Calculated properties

Calculations on Y8PtZn2 in C2/m with r²SCAN yield a Weiss temperature of 35 K.
With r2SCAN+U, we obtain for CoMnCrO4 in Imma a Weiss temperature of -101 K.
With r2SCAN+U, we obtain for BaCrSbO6 in P312 a Weiss temperature of -2.9 K.
With r2SCAN+rVV10, we obtain for CsGdS2 in R-3m a Weiss temperature of -12 K.
Calculations on monoclinic Al2CrLi3O6 in C2/m with r2SCAN+U yield a Weiss temperature of -12 K.
Calculations on orthorhombic Fe2La3Si7 in Cmmm with r²SCAN (remark: With all its spins parallel, the crystal lies 26 meV per spin above this order in r2SCAN, which is far less than in the model. So its spins don't follow the model, and none of these values can be relied on) yield a Weiss temperature of -241 K.
Calculations on hexagonal CrS4V in P-6m2 with r²SCAN yield a Weiss temperature of -416 K.
Calculations on cubic K2Mn2O12S3 in P213 with r2SCAN+U yield a Weiss temperature of -19 K.
With r²SCAN, we obtain for trigonal CsF6KRh in P312 a Weiss temperature of -0.94 K.
With r2SCAN+U+rVV10, we obtain for monoclinic CrF3In in C2/m a Weiss temperature of 10 K.
Calculations on MgMnF5 in P21/c with r2SCAN+U yield a Weiss temperature of -41 K.
With r²SCAN, we obtain for K3Tl3MnO8 in R-3m a Weiss temperature of -10 K.